At the r2SCAN meta-GGA level, Ni2PdCu2 [I4/mmm] shows a bulk modulus B of 186 GPa.
According to r2SCAN meta-GGA, rhombohedral Y<sub>3</sub>O<sub>3</sub>Se [R-3, #148] has an Y RMS displacement per axis at 298 K of 0.069 Å, an O RMS displacement per axis at 298 K of 0.078 Å and a Se RMS displacement per axis at 298 K of 0.075 Å.
According to DFT (PBEsol), monoclinic BiY<sub>3</sub>O<sub>2</sub>S<sub>4</sub> [Cm, #8] has an ε<sub>∞</sub> (isotropic average) of 8.161 and a long-wavelength index of refraction (isotropic average) of 2.857.
According to HSE06 hybrid DFT, germanium substituting for silicon complexed with aluminum substituting for silicon in β-trisilicon tetranitride has a pair binding energy for Al<sub>Si</sub><sup>×</sup> + Ge<sub>Si</sub><sup>×</sup> ⇌ (Al<sub>Si</sub>-Ge<sub>Si</sub>)<sup>×</sup> (energy released on pairing) of -0.06 eV and a pair binding energy for Al<sub>Si</sub>′ + Ge<sub>Si</sub><sup>×</sup> ⇌ (Al<sub>Si</sub>-Ge<sub>Si</sub>)′ (energy released on pairing) of -0.05 eV.
According to r2SCAN meta-GGA, tetragonal ZnRhGe [P4/nmm, #129] has a mean atomic volume of 15 A^3/atom.
At the HSE06 hybrid DFT level, beryllium substituting for aluminum (site 1 of 2) in D022 niobium trialuminide (3.7% Be) shows a density of electronic states g(E) within roughly 0.4 eV on either side of the Fermi level of 0.170 states/eV per atom.
According to r2SCAN meta-GGA, tetragonal VHfSb [I4/mmm, #139] has a reflectance (λ = 450 nm) of 47 %, a reflectance (λ = 550 nm) of 49 %, a reflectance (λ = 633 nm) of 49 % and a reflectance (λ = 650 nm) of 49 %.
According to r2SCAN+U, tetragonal Ti<sub>2</sub>FeO<sub>6</sub> [P4<sub>2</sub>/mnm, #136] has a max. atomic moment of 3.39 Bohr magnetons, a magnetization of 0.00 T and an E(lowest non-FM order) − E(FM) of -6 meV per magnetic atom.
At the r2SCAN+rVV10 level, SiYO<sub>x</sub>N<sub>y</sub> glass (Si:Y = 61:39, O:N = 80:20) (remark: a learned potential made the glass; this method failed its lab check; its conductivities tend to be low) shows an Allen–Feldman thermal conductivity κ<sub>AF</sub> at 300 K of 0.778 W/m·K and a thermal diffusivity at 300 K of 0.376 mm²/s.
At the r2SCAN+rVV10 shifted to the HSE06 gap level, C22H28N2O6 [P-1] shows a direct optical absorption onset E<sub>onset</sub> at 1 μm⁻¹ of 3.19 eV, a theoretical blueshift of the absorption onset from the bandgap of 0.08 eV, a direct optical absorption onset E<sub>onset</sub> at 10 μm⁻¹ of 3.95 eV, a 589 nm absorption coefficient due to k-conserving transitions of 0.00 per μm and a theoretical maximum power conversion efficiency of a 0.5 μm thick solar cell from direct absorption of 0.9 %.
At the r2SCAN+rVV10 level, C12H20MgN2 [P-1] shows an E above hull of 148 meV/atom, a cohesion energy of 4.43 eV per atom and a density of 1.18 g/cm^3.
According to r2SCAN+rVV10, orthorhombic InBiBa<sub>2</sub>S<sub>5</sub> [Cmc2<sub>1</sub>, #36] (at 600 K) has a lattice component of thermal conductivity (κ<sub>l</sub>) of 0.89 W/m·K, a k<sub>L</sub> (no isotope scattering) of 0.90 W/m·K, a lattice thermal conductivity including grain-boundary scattering (100 nm grains) of 0.77 W/m·K, a lattice thermal diffusivity of 0.60 mm²/s, a ρc_v of 1.50 MJ/(m³ K) and a heat-capacity-weighted mean anharmonic linewidth relative to frequency (%) of 6.2.
According to r2SCAN+rVV10, tetragonal InCu<sub>2</sub>BiSe<sub>4</sub> [I-42m, #121] has an effective mass of electrons of 0.66 m_0.
According to r2SCAN meta-GGA, the Mössbauer hyperfine parameters of 99Ru in cubic Ru<sub>6</sub>Sc<sub>2</sub>BC [Fm-3m, #225] has a Ru Mössbauer shift δ (w.r.t. Ru metal) of -0.23 mm/s, a quadrupolar coupling constant at the Ru nucleus of -0.84 mm/s, an electric field gradient V<sub>zz</sub> at Ru of -10.9 ×10²¹ V/m² and a Ru-site field-gradient asymmetry parameter of 0.00.
According to HSE06 hybrid DFT, a random alloy of Cu0.375Ag0.625AlTe2 [I-42d] has a theoretical electronic band gap E<sub>g</sub> with SOC included of 1.98 eV and a theoretical band gap bowing parameter of 0.18 eV.
According to r2SCAN+rVV10 with HSE06 band edges, a zinc vacancy in triclinic In<sub>2</sub>ZnTeSe<sub>3</sub> [P1, #1] (in the growth that favours it most) has a charge-state -2 formation energy (E<sub>F</sub> at the VB maximum) of 3.11 eV.